With GGA-PBEsol, we obtain for Fr4Na4Te3Se [I4mm] (uniaxial strain ∥ [110]: +3%, transverse dimensions constant) a total energy per atom referenced to zero strain of 3.111 meV atom⁻¹ and a uniaxial stress (tension positive) of 0.839 GPa. With PET-OMat-S (machine-learned potential), we obtain for Mn2AgAl3 [P4/mmm] (-4.5% uniaxial strain along [001]) a total energy per atom referenced to zero strain of 6.606 meV atom⁻¹ and a uniaxial stress (tension positive) of -2.827 GPa. With GGA-PBEsol, we obtain for Al3BN2P2 [P-4m2] ((001) plane strained biaxially by +1.6%) a total energy per atom referenced to zero strain of 4.342 meV atom⁻¹ and a direction-averaged in-plane stress σip (positive for tension) of 3.329 GPa. Calculations on L12 CoPt3 (uniaxial strain ∥ [110]: +0.75%) with MACE-MPA-0 (machine-learned potential) yield a total energy per atom referenced to zero strain of 0.653 meV atom⁻¹ and a uniaxial stress (tension positive) of 1.865 GPa. Calculations on BaAs3 [C2/m] (-0.8% biaxial strain in the (001) plane) with PET-OMAD-S (machine-learned potential) yield a total energy per atom referenced to zero strain of 0.813 meV atom⁻¹ and a direction-averaged in-plane stress σip (positive for tension) of -0.605 GPa. With GGA-PBEsol, we obtain for Hf3TiC2S2 [P-3m1] (+2.4% biaxial (0001) strain at constant perpendicular cell length) a total energy per atom referenced to zero strain of 21.09 meV atom⁻¹ and a direction-averaged in-plane stress σip (positive for tension) of 9.691 GPa. Calculations on rocksalt HfN [Fm-3m] (sheared by +1.8% between the [001] and [110] axes) with PET-OMAD-S (machine-learned potential) yield a total energy per atom referenced to zero strain of 1.411 meV atom⁻¹ and a shear stress σs of 2.179 GPa. Calculations on oxammite (C2H10N2O5) ((100) plane strained biaxially by +0.8%) with r2SCAN+D3(BJ) yield a total energy per atom referenced to zero strain of 0.171 meV atom⁻¹ and a direction-averaged in-plane stress σip (positive for tension) of 0.440 GPa. Calculations on Cs3Ag2Cl2Br3 [I4/mmm] (uniaxial strain ∥ [110]: +2%) with r²SCAN yield a total energy per atom referenced to zero strain of 1.450 meV atom⁻¹ and a uniaxial stress (tension positive) of 0.605 GPa. With GGA-PBEsol, we obtain for LaAuPb [P63mc] (sheared by +0.75% between the [1-100] and [0001] axes) a total energy per atom referenced to zero strain of 0.201 meV atom⁻¹ and a shear stress σs of 0.326 GPa. Calculations on Ba3Y4O9 [R3] ((0001) plane strained biaxially by -1.2%) with GGA-PBEsol yield a total energy per atom referenced to zero strain of 3.896 meV atom⁻¹ and a direction-averaged in-plane stress σip (positive for tension) of -2.950 GPa. With LDA, we obtain for MgCN2 [R-3m] (+1% uniaxial strain along [0001]) a total energy per atom referenced to zero strain of 1.122 meV atom⁻¹ and a uniaxial stress (tension positive) of 3.756 GPa. Calculations on Cu2GeSe3 [Cmc21] ((010) plane strained biaxially by -1%) with r²SCAN yield a total energy per atom referenced to zero strain of 1.819 meV atom⁻¹ and a direction-averaged in-plane stress σip (positive for tension) of -1.257 GPa. With LDA, we obtain for PbCdSn2Se4 [Pmmm] (sheared by +3.38% between the [100] and [010] axes) a total energy per atom referenced to zero strain of 1.421 meV atom⁻¹ and a shear stress σs of 0.567 GPa. Calculations on GeS2 [I-42d] (uniaxial strain ∥ [001]: +3%) with PET-OMat-S (machine-learned potential) yield a total energy per atom referenced to zero strain of 1.239 meV atom⁻¹ and a uniaxial stress (tension positive) of 0.523 GPa. With PET-OMat-S (machine-learned potential), we obtain for Heusler MnCo2Ge ((001) plane strained biaxially by -4.5%) a total energy per atom referenced to zero strain of 30.80 meV atom⁻¹ and a direction-averaged in-plane stress σip (positive for tension) of -7.679 GPa. Calculations on K2Li2TiSe4 [C222] (sheared by +0.75% between the [100] and [001] axes) with vdW-DF yield a total energy per atom referenced to zero strain of 0.060 meV atom⁻¹ and a shear stress σs of 0.087 GPa. With PET-OMat-S (machine-learned potential), we obtain for SrNiRuGe2 [I-4m2] ((100) plane strained biaxially by +0.8%) a total energy per atom referenced to zero strain of 0.985 meV atom⁻¹ and a direction-averaged in-plane stress σip (positive for tension) of 1.017 GPa. With GGA-PBEsol, we obtain for YAlO3 [P3m1] ((0001) plane strained biaxially by -1%) a total energy per atom referenced to zero strain of 2.222 meV atom⁻¹ and a direction-averaged in-plane stress σip (positive for tension) of -2.993 GPa. With rVV10, we obtain for C20H16Br2 [P-1] (+1.5% biaxial (001) strain at constant perpendicular cell length) a total energy per atom referenced to zero strain of 0.375 meV atom⁻¹ and a direction-averaged in-plane stress σip (positive for tension) of 0.359 GPa. With MACE-MPA-0 (machine-learned potential), we obtain for InAlPSb [R3m] (+2.4% uniaxial strain along [1-100], other dimensions held) a total energy per atom referenced to zero strain of 4.302 meV atom⁻¹ and a uniaxial stress (tension positive) of 2.033 GPa. With PET-OMat-S (machine-learned potential), we obtain for YAlN2 [P3m1] (uniaxial strain ∥ [1-100]: -1.5%) a total energy per atom referenced to zero strain of 1.049 meV atom⁻¹ and a uniaxial stress (tension positive) of -1.537 GPa. Calculations on NbMo [Pm-3m] (uniaxial strain ∥ [110]: -2%) with PET-OMAD-S (machine-learned potential) yield a total energy per atom referenced to zero strain of 2.882 meV atom⁻¹ and a uniaxial stress (tension positive) of -2.827 GPa. With r2SCAN+D3(BJ)-ATM, we obtain for high-temperature tetragonal NbPO5 (+1.6% biaxial (100) strain at constant perpendicular cell length) a total energy per atom referenced to zero strain of 5.098 meV atom⁻¹ and a direction-averaged in-plane stress σip (positive for tension) of 4.027 GPa.